Computed values

Q: What does r2SCAN+rVV10 give for GeO$_2$(10$\bar{1}$0) (P3$_1$21)/Al$_4$C$_3$(0001) (R$\bar{3}$m)?
A: The shortest distance across is 1.81 Å and the interface dipole is 1.57 eV.

Q: What does r2SCAN+rVV10 give for ZrSi$_2$(021) (Cmcm)/ZnPtF$_6$(12$\bar{3}$2) (R$\bar{3}$), lattice match 2?
A: The shortest distance across is 1.62 Å and the interface dipole is -2.16 eV.

Q: What does r2SCAN+rVV10 give for CoGe(001) (C2/m)/ZrSiS(001) (P4/nmm)?
A: The shortest distance across is 2.23 Å.

Q: What does r2SCAN+rVV10 give for Ni$_3$Sn$_4$(100) (C2/m)/BaCO$_3$(001) (Pnma)?
A: The shortest distance across is 1.98 Å.

Task: estimate the r2SCAN+rVV10 result for Cu$_3$TaSe$_4$(100) (P$\bar{4}$3m)/SrO$_2$(001) (I4/mmm).
Answer: shortest distance across 1.91 Å

Q: What does r2SCAN+rVV10 give for MgAu(110) (Pm$\bar{3}$m)/Cu$_2$GeS$_3$(010) (Cc)?
A: The shortest distance across is 2.44 Å and the interface dipole is -0.90 eV.

Task: estimate the r2SCAN+rVV10 result for V$_2$B$_3$(010) (Cmcm)/ZnGa$_2$O$_4$(100) (Fd$\bar{3}$m).
Answer: shortest distance across 1.65 Å and interface dipole -1.95 eV

Q: What does r2SCAN+rVV10 give for AgCoO$_2$(0001) (P6$_3$/mmc)/InF$_3$(01$\bar{1}$2) (R$\bar{3}$c)?
A: The shortest distance across is 2.29 Å.